Q: What does r²SCAN give for the 119Sn Mössbauer spectrum of MgPt9Sn2 [P4/mmm, #123]?
A: The isomer shift against CaSnO3 or SnO2 (Sn) is 1.46 mm/s, the quadrupole splitting (Sn) is -0.08 mm/s, the field gradient Vzz (Sn) is 0.99 ×10²¹ V/m² and the field gradient's asymmetry (Sn) is 0.00.

Q: What does r²SCAN give for FeNiRh6 [P4/mmm, #123]?
A: The interband ε2 (3 eV) is 15 and the interband ε2 (5 eV) is 4.8.

Task: estimate the r²SCAN+rVV10 result for face-centered cubic Pt(111) on trigonal MgO2H2(0001) (remark: this method failed a lab check: work of separation).
Answer: work of separation 0.522 J/m²

Q: What does r²SCAN give for Sn(SO3)2 (stannic sulfite) [P21/c, #14]?
A: The electron Frohlich coupling is 2.93, the electron polaron binding is 173 meV, the electron polaron mass is 1.6 m_e, the hole Frohlich coupling is 5.11, the hole polaron binding is 314 meV and the hole polaron mass is 11 m_e.

Q: What does r²SCAN with HSE06 band edges give for a potassium-on-barium substitution in BaGa2Ge2O8 [P21/c, #14] (defect formation energy minimized over growth conditions) (remark: further charges may be stable)?
A: The formation energy with Fermi level at valence band top (charge +1) is 2.87 eV, the formation energy with Fermi level at valence band top (charge 0) is 2.00 eV and the formation energy with Fermi level at valence band top (charge -1) is 3.60 eV.

Task: estimate the rev-vdW-DF2 result for Bi2Ge3Se6 [R3m, #160].
Answer: net magnetic moment 0.00 μB per atom

Task: estimate the r²SCAN result for the (301) surface of kyawthuite (bismuth antimonate) (BiSbO4-terminated, with BiSbO4 beneath, from the bulk band edges).
Answer: surface electron affinity 4.56 eV

Task: estimate the r²SCAN+rVV10 result for GeS [P21/m].
Answer: mean phonon frequency (Ge) 139 cm-1 and mean phonon frequency (S) 227 cm-1

Task: estimate the PBEsol+DMFT result for VSnTeS2Se [Cm, #8] (in the unit cell of NbSnTeS2Se).
Answer: largest lasting moment of a d shell in the paramagnet 1.135 μB, largest instantaneous moment of a d shell 2.066 μB and mass enhancement of the quasiparticles 2.044

Task: estimate the r²SCAN+rVV10 result for CaBi2Te4 [R-3m, #166] (at 300 kelvin).
Answer: lattice thermal conductivity within one 100 nm grain (a) 2.0 W/(m K), lattice thermal conductivity within one 100 nm grain (b) 2.0 W/(m K) and lattice thermal conductivity within one 100 nm grain (c) 0.50 W/(m K)

Q: What does r²SCAN+rVV10 give for cubic ZrC(100) on cubic ZrN(100)?
A: The work of separation is 4.13 J/m², the shortest distance across is 2.26 Å and the contact potential is 1.74 eV.

Task: estimate the r²SCAN+rVV10 result for cubic LaMg2(111) on tetragonal ZnCN2(110) (remark: this method failed a lab check: work of separation).
Answer: work of separation 1.35 J/m²

Task: estimate the HSE06 result for Sn substituting for Bi in Hf3Zr3ZnBi2 [P31m] (1 in 12).
Answer: substitution energy -0.24 eV

Task: estimate the r²SCAN result for HfPtAu [P4/mmm, #123].
Answer: reflectance (450 nm) 47 %, reflectance (550 nm) 39 %, reflectance (633 nm) 36 % and reflectance (650 nm) 36 %

Task: estimate the HSE06 result for Rb2KAlF6 [P-3m1, #164].
Answer: computed smallest direct gap 7.381 eV

Q: What does r²SCAN give for Ni3Co2Te8 [C2/m, #12]?
A: The largest spin moment within a sphere is 0.68 μB.